DFT results

CdSnAsP [Cc] | r2SCAN and r2SCAN+rVV10 | electronic dielectric constant: 12.3 | ionic contribution to the dielectric constant: 2.71 | optical index n: 3.51 | birefringence δ: 0.092 | reflectance R (hν < E_g): 0.309 | electronic polarizability: 20.0 Å³ per formula unit
KSmP₂S₆ [P2₁] | DFT-r2SCAN | electronic dielectric constant: 4.70 | ionic contribution to the dielectric constant: 3.45 | optical index n: 2.17 | birefringence δ: 0.092 | reflectance R (hν < E_g): 0.136 | electronic polarizability: 32.2 Å³ per formula unit
Sr3Lu4O9 [R3] | DFT-r2SCAN | electronic dielectric constant: 3.73 | ionic contribution to the dielectric constant: 12.4 | optical index n: 1.93 | birefringence δ: 0.029 | reflectance R (hν < E_g): 0.101 | electronic polarizability: 27.9 Å³ per formula unit
Sr₄Bi₂O [I4/mmm] | r2SCAN and r2SCAN+rVV10 (remark: has imaginary modes) | electronic dielectric constant: 8.10 | optical index n: 2.85 | birefringence δ: 0.113 | reflectance R (hν < E_g): 0.230 | electronic polarizability: 36.6 Å³ per formula unit | max. polar LO freq.: 328 1/cm
LiN₃ [C2/m] | DFT-HSE06 | electronic dielectric constant: 2.76 | optical index n: 1.66 | birefringence δ: 0.541 | reflectance R (hν < E_g): 0.062 | electronic polarizability: 3.78 Å³ per formula unit
CaGeF₆ [Fm-3m] | DFT-r2SCAN (remark: has imaginary modes) | electronic dielectric constant: 1.84 | optical index n: 1.36 | birefringence δ: 0.000 | reflectance R (hν < E_g): 0.023 | electronic polarizability: 6.89 Å³ per formula unit | max. polar LO freq.: 692 1/cm
SrLa2PtO5 [P4/mbm] | DFT-HSE06 | electronic dielectric constant: 4.73 | optical index n: 2.17 | birefringence δ: 0.060 | reflectance R (hν < E_g): 0.137 | electronic polarizability: 18.3 Å³ per formula unit
LiBaPO₄ [P31c] | DFT-HSE06 | electronic dielectric constant: 2.62 | optical index n: 1.62 | birefringence δ: 0.018 | reflectance R (hν < E_g): 0.056 | electronic polarizability: 8.26 Å³ per formula unit
YAgSnSe₃ [Cmcm] | DFT-HSE06 | electronic dielectric constant: 10.5 | optical index n: 3.25 | birefringence δ: 0.320 | reflectance R (hν < E_g): 0.280 | electronic polarizability: 27.2 Å³ per formula unit
Ac₂O₃ [P-3m1] | DFT-HSE06 | electronic dielectric constant: 3.99 | optical index n: 2.00 | birefringence δ: 0.008 | reflectance R (hν < E_g): 0.111 | electronic polarizability: 10.9 Å³ per formula unit
Cu₂Al₂SeS₃ [C2] | DFT-HSE06 | electronic dielectric constant: 5.69 | optical index n: 2.39 | birefringence δ: 0.020 | reflectance R (hν < E_g): 0.167 | electronic polarizability: 22.3 Å³ per formula unit
PbMnO(BO₃) [Pnma] | r2SCAN+U and HSE06 | electronic dielectric constant: 4.42 | ionic contribution to the dielectric constant: 10.6 | optical index n: 2.10 | birefringence δ: 0.179 | reflectance R (hν < E_g): 0.126 | electronic polarizability: 11.1 Å³ per formula unit
LiFe(SeO₃)₂ [I-42d] | r2SCAN+U and HSE06 | electronic dielectric constant: 3.38 | ionic contribution to the dielectric constant: 5.27 | optical index n: 1.84 | birefringence δ: 0.060 | reflectance R (hν < E_g): 0.087 | electronic polarizability: 15.1 Å³ per formula unit
SrZnF₅ [C2/c] | DFT-HSE06 | electronic dielectric constant: 2.98 | optical index n: 1.73 | birefringence δ: 0.307 | reflectance R (hν < E_g): 0.071 | electronic polarizability: 10.5 Å³ per formula unit
SnPO₃F [P2₁/c] | r2SCAN and r2SCAN+rVV10 | electronic dielectric constant: 3.11 | ionic contribution to the dielectric constant: 5.28 | optical index n: 1.76 | birefringence δ: 0.067 | reflectance R (hν < E_g): 0.076 | electronic polarizability: 8.57 Å³ per formula unit
Mo₂SeS₃ [P-6m2] | r2SCAN and r2SCAN+rVV10 | electronic dielectric constant: 12.1 | ionic contribution to the dielectric constant: 0.15 | optical index n: 3.48 | birefringence δ: 1.430 | reflectance R (hν < E_g): 0.307 | electronic polarizability: 21.1 Å³ per formula unit
SnSO₄ [Pnma] | r2SCAN and r2SCAN+rVV10 | electronic dielectric constant: 3.40 | ionic contribution to the dielectric constant: 11.5 | optical index n: 1.84 | birefringence δ: 0.069 | reflectance R (hν < E_g): 0.088 | electronic polarizability: 8.78 Å³ per formula unit
BaB₂S₆ [Cmce] | DFT-r2SCAN | electronic dielectric constant: 4.80 | ionic contribution to the dielectric constant: 5.30 | optical index n: 2.19 | birefringence δ: 0.257 | reflectance R (hν < E_g): 0.139 | electronic polarizability: 25.8 Å³ per formula unit
FeC₆O₄Cl₂·3H₂O [C2/c] | r2SCAN+U+rVV10 and HSE06 | electronic dielectric constant: 3.83 | ionic contribution to the dielectric constant: 3.50 | optical index n: 1.96 | birefringence δ: 0.746 | reflectance R (hν < E_g): 0.105 | electronic polarizability: 26.7 Å³ per formula unit
SrAl₂As₂O₇ [R32] | DFT-HSE06 | electronic dielectric constant: 2.85 | optical index n: 1.69 | birefringence δ: 0.094 | reflectance R (hν < E_g): 0.066 | electronic polarizability: 16.8 Å³ per formula unit
AlRe₃O₁₂ [R3] | r2SCANh | electronic dielectric constant: 2.55 | lowest optical phonon frequency ω_opt(Γ): 42 1/cm | ω_max(Γ) with LO–TO splitting: 1075 1/cm
Lu2GeO5 [C2/c] | DFT-r2SCAN | electronic dielectric constant: 3.53 | ionic contribution to the dielectric constant: 8.14 | optical index n: 1.88 | birefringence δ: 0.027 | reflectance R (hν < E_g): 0.093 | electronic polarizability: 11.8 Å³ per formula unit
Ba₃Mo₂O₆N₂ [R-3m] | DFT-r2SCAN (remark: has imaginary modes) | electronic dielectric constant: 3.93 | optical index n: 1.98 | birefringence δ: 0.132 | reflectance R (hν < E_g): 0.109 | electronic polarizability: 26.2 Å³ per formula unit | max. polar LO freq.: 1051 1/cm
SrAgScSe₃ [P2₁/m] | DFT-HSE06 | electronic dielectric constant: 6.79 | optical index n: 2.61 | birefringence δ: 0.199 | reflectance R (hν < E_g): 0.198 | electronic polarizability: 23.1 Å³ per formula unit